Computed values

When intermetallic Ca₂MgBi₂ (Cmc2₁) is calculated with r2SCAN+rVV10, the electron effective mass along [100] is 0.13 m₀, the electron effective mass along [001] is 0.83 m₀ and the me* along b is 0.90 m₀.